Calculated properties

Formula, Space group, System, Theory, Result
Cs5PuO6, "C2/m, no. 12", -, r2SCAN+U, energy separation between the spin-up and spin-down valence band maxima 0.02 eV; width of the fully spin-polarized energy window above the CBM 0.24 eV
Cr6Co3NiSi2C2, "Ima2, no. 46", -, r2SCAN, max. atomic moment 1.82 μB; saturation magnetization 0.00 T; absolute DOS spin polarization at EF 0.00 %; energy of the lowest non-ferromagnetic order relative to the ferromagnetic state -44 meV per magnetic atom
CuB2C8N8, -, freestanding sheet, HSE06, ionization potential 10.74 eV
PbBi2Te4/phosphorene vdW heterojunction, -, -, HSE06 with r2SCAN's spin-orbit shift, computed Eg(phosphorene) 1.55 eV